Compound, Space group, System, Method, Remark, Result, experimental value
CaEu(OH)₂I₂, "Cm, No. 8", -, r2SCAN meta-GGA, -, electron density of states mass 0.20 m_e; effective density of conduction states at 300 K 2.3e+18 per cm³; distance to the next conduction band of its spin 0.98 eV; distance to the conduction bottom of the other spin 0.15 eV; hole density of states mass 17 m_e; effective density of valence states at 300 K 1.7e+21 per cm³, -
Cd₄TeSe₃, "Pmm2, No. 25", "Se antisite on the Cd site (SeCd), site 1a at 0 0 0, in the growth that favours it most", r2SCAN+rVV10 with HSE06 band edges, -, formation energy with Fermi level in mid gap 1.97 eV, -
Sr₂CaAl₃, "P4/mmm, No. 123", -, DFT (PBEsol), -, bulk modulus 35 GPa, -
CoRu₅Ir₆, "Immm, No. 71", -, r2SCAN meta-GGA, -, mean Bader basin volume (Co) 9.8 Å³; mean Bader basin volume (Ru) 12.8 Å³; mean Bader basin volume (Ir) 15.1 Å³, -
ScMo₂Al, "P4mm, No. 99", -, r2SCAN meta-GGA, -, plasma frequency 3.23 eV; rms Fermi velocity 4.41 ×10⁵ m/s; resistivity times mean free path 21.3 ×10⁻¹⁶ Ω m²; lowest plasma frequency 1.96 eV; highest plasma frequency 3.70 eV; resistivity times mean free path along best axis 16.3 ×10⁻¹⁶ Ω m², -
Rb₃AuCl₂, "I4/mmm, No. 139", -, r2SCAN+rVV10, -, nearest neighbours (Rb–Cl) 3.26 Å; nearest neighbours (Rb–Au) 3.32 Å, -
MgRh₃C, "Pm3̄m, No. 221", -, r2SCAN meta-GGA, -, "electrons per atom (filled shells, Rh 4d) 8.2; band centre from the Fermi level (filled shells, Rh 4d) -2.69 eV; electrons per atom (filled shells, C 2p) 3.2; band centre from the Fermi level (filled shells, C 2p) -5.91 eV", -
Sc₂CrFe₅B₂, "P42₁2, No. 90", -, r2SCAN meta-GGA, -, mean Bader basin volume (Sc) 10.0 Å³; mean Bader basin volume (Cr) 13.1 Å³; mean Bader basin volume (Fe) 13.5 Å³; mean Bader basin volume (B) 10.1 Å³, -
In-doped Sc₃Si₅(112̄0)/Si(001) interface (In on Si site), -, 1.12×10¹⁴ per cm², r2SCAN meta-GGA, the reference site may not be converged; an idealized interface; this method failed its lab check, segregation energy (from the interior of Si) -0.98 eV; segregation energy (from the interior of Sc3Si5) 0.13 eV; partition energy (inside Sc3Si5 less inside Si) -1.11 eV, -
SrCaB₂O₅, "Pbca, No. 61", -, r2SCAN meta-GGA, -, gap slope with pressure 84.9 meV/GPa; theoretical gap slope with log volume -6.43 eV; theoretical least direct gap slope with log volume -6.43 eV; hydrostatic bulk modulus 75.8 GPa, -
Pb₂TcBr₈, "C2/m, No. 12", -, r2SCAN+rVV10, -, mean electron mass 10.00 electron masses, -
Th₃Pd₂Ge₄, "C2/m, No. 12", -, r2SCAN meta-GGA, -, shear modulus 55 GPa; Young's modulus 144 GPa, -
Sr₂PtAg, "P4/mmm, No. 123", -, r2SCAN meta-GGA, -, unscreened plasma energy of free electrons 4.96 eV; least unscreened plasma energy over polarisations 4.91 eV; lowest plasmon 9.82 eV; plasmonic quality −ε1/ε2 at 633 nm 0.01; sunlight absorbed by an opaque piece 45 %; daylight through a 10 nm film 29 %, -
Cd₃BeSe₄, "P4̄3m, No. 215", "(210) facet, terminated by Se over 2 Cd, from the bulk band edges", r2SCAN+rVV10, -, surface ionization energy 6.18 eV, -
La₂Mg₃Cu₉, "C222, No. 21", -, r2SCAN meta-GGA, -, resistivity times mean free path along worst axis 20.4 ×10⁻¹⁶ Ω m², -
Hg₂TeF₅, "Cm, No. 8", -, r2SCAN meta-GGA, -, width of the clear window above the lowest plasmon 2.08 eV; width of the hyperbolic range of photon energy 2.80 eV; chroma C* 5; lightness L* 67; redness a* 0.00; yellowness b* 5, -
TiPt₅P, "P4/mmm, No. 123", -, HSE06 hybrid DFT, -, energy of formation -0.83 eV per atom, -
UAu₂, "P6/mmm, No. 191", -, r2SCAN meta-GGA, -, nearest neighbours (Au–Au) 2.77 Å; nearest neighbours (U–U) 3.15 Å, -
Cu₂Al₃, "P3̄m1, No. 164", -, r2SCAN meta-GGA, -, density 4.75 g/cm³; energy above competing phases 29 meV/atom; cohesive energy 3.91 eV/atom; states at Fermi level 0.19 per eV per atom, -
Tl₂NpBr₈, "C2/m, No. 12", -, r2SCAN+rVV10, -, "sizes of spin moments (with spin-orbit coupling, Np) 2.77 μB", -
Cu3V2F12·12H2O, P-1, -, r2SCAN+U, -, elastic constant (C44) 14.9 GPa; elastic constant (C55) 15.5 GPa; elastic constant (C66) 17.5 GPa; elastic constant (C14) 3.8 GPa; elastic constant (C15) -1.8 GPa; elastic constant (C16) -5.8 GPa, -
Hf₂TiAlN, "P4/mmm, No. 123", -, r2SCAN meta-GGA, -, field gradient Vzz (N) -2.25 ×10²¹ V/m²; field gradient's asymmetry (N) 0.00; quadrupole coupling size (N) 1.11 MHz; highest NQR line (N) 0.834 MHz, -
Sr₂CuGaO₃S, "P4/nmm, No. 129", -, r2SCAN shifted to the HSE06 gap, -, refractive index at long wavelengths 2.16; electronic permittivity 4.66; refractive index at 589 nm 2.28; birefringence at long wavelengths 0.000; birefringence at 589 nm 0.040; onset of direct absorption at 1 per μm 2.22 eV, -
MoGa2Al, I4/mmm, -, r2SCAN+SOC, -, energy of formation -0.13 eV per atom, -
TiAl, "Pmma, No. 51", -, r2SCAN meta-GGA, -, bulk modulus 115 GPa, "TiAl (γ, P4/mmm): bulk modulus = 110 GPa (298 K)"
La3GdO, Pm-3m, -, r2SCAN+rVV10, -, states at the Fermi level 0.78 per eV per atom, -
TiSi(001) [Pnma] on a Cu₃AsS₄(010) [Pmn2₁] substrate, -, -, r2SCAN+rVV10, this method failed a lab check: work of separation, work of separation 2.22 J/m², -
MnTi₄(PO₄)₆, "R3̄, No. 148", -, r2SCAN+U, -, mean phonon frequency (Mn) 150 cm-1; mean phonon frequency (Ti) 334 cm-1; mean phonon frequency (P) 645 cm-1; mean phonon frequency (O) 507 cm-1, -
Sr₂₄Ca₇MnO₃₂, "R3m, No. 160", -, PBE0, -, volume 16.4 Å³ per atom, -
orthorhombic Pr₂SiO₄Te, -, at 300 K, r2SCAN meta-GGA, -, frequency below which heat is carried in 100 nm grains (50%) 69 cm-1; frequency below which heat is carried in 100 nm grains (90%) 243 cm-1, -
IrGeP, "Pmn2₁, No. 31", free carriers (electrons), r2SCAN + spin-orbit coupling, "The undoped crystal's own electrons and holes change the coefficient by 10 μV/K or more up to 10¹⁸ per cm³ at 300 K, up to 10²⁰ at 600 K and up to 10²⁰ at 900 K, and the second set's often at heavier doping and lower temperature too. Those values, of which some even have their sign reversed, hang on the gap, and on giving electrons and holes the same relaxation time. r2SCAN usually makes a gap too narrow. HSE06 gives these bands a gap of 0.45 eV", Seebeck coefficient at 900 K (doping 1e+18 per cm³) 90 μV/K; Seebeck coefficient at 900 K (doping 1e+19 per cm³) 62 μV/K; Seebeck coefficient at 900 K (doping 1e+20 per cm³) -141 μV/K; Seebeck coefficient at 900 K (doping 1e+21 per cm³) -116 μV/K, -
Pt₂Cu₅Au₂, "C2/m, No. 12", -, r2SCAN meta-GGA, -, nearest neighbours (Pt–Cu) 2.55 Å; nearest neighbours (Cu–Au) 2.57 Å; nearest neighbours (Cu–Cu) 2.60 Å, -